DFT results

Task: estimate the DFT-r2SCAN result for Nb$_6$FeGa$_2$ [P$\bar{6}$2m].
Answer: magnetic moment at the Fe site 0.89 Bohr magnetons

Task: estimate the DFT-r2SCAN result for V$_5$Co [Cmmm].
Answer: magnetic moment at the Co site 1.20 Bohr magnetons

Q: What does DFT-r2SCAN give for Mn$_4$Co$_3$Pt [Pmmm]?
A: The magnetic moment at the Pt site is 0.37 Bohr magnetons.

Q: What does DFT-r2SCAN give for Fe$_2$CoPd$_3$ [Cmmm]?
A: The magnetic moment at the Fe site is 3.35 Bohr magnetons and the magnetic moment at the Co site is 2.13 Bohr magnetons.

Task: estimate the r²SCAN+U result for K$_3$Ca$_2$PuO$_6$ [C2/m].
Answer: magnetic moment at the Pu site 2.82 Bohr magnetons

Task: estimate the r²SCAN+rVV10 result for Cs$_2$OsBr$_6$ [Fm$\bar{3}$m].
Answer: magnetic moment at the Os site 1.29 Bohr magnetons and magnetic moment at the Br site 0.04 Bohr magnetons

Task: estimate the DFT-r2SCAN result for Ba$_3$SrZn$_2$ [P4/mmm].
Answer: magnetic moment at the Sr site 0.10 Bohr magnetons and magnetic moment at the Zn site 0.05 Bohr magnetons

Task: estimate the r²SCAN+U result for K$_5$PuF$_9$ [Cmc2$_1$].
Answer: magnetic moment at the Pu site 3.56 Bohr magnetons

Q: What does DFT-r2SCAN give for Sc$_2$Ti$_3$Ge$_4$ [P2$_1$/c]?
A: The magnetic moment at the Sc site is 0.09 Bohr magnetons.

Q: What does r²SCAN+U give for Lu$_2$Co(SO$_4$)$_2$(TeO$_3$)$_2$ [P$\bar{1}$]?
A: The magnetic moment at the Co site is 2.61 Bohr magnetons.

Q: What does r²SCAN+rVV10 give for Li$_2$PuBr$_6$ [P$\bar{3}$1c]?
A: The magnetic moment at the Pu site is 4.02 Bohr magnetons and the magnetic moment at the Br site is -0.04 Bohr magnetons.

Q: What does DFT-r2SCAN give for Tl$_3$Cu$_2$CdF$_9$ [P$\bar{3}$m1]?
A: The magnetic moment at the Cu site is 0.77 Bohr magnetons.